Calculated properties

When UTa$_{2}$OS$_{6}$Cl$_{6}$ [P$\bar{1}$, No. 2] is calculated with r²SCAN+rVV10, the K$_{0}$ is 14 GPa.
We ran AM05 on Ni$_{7}$Cu$_{2}$ [C2/m, No. 12] and found that its computed VBM–CBM gap is 0.00 eV.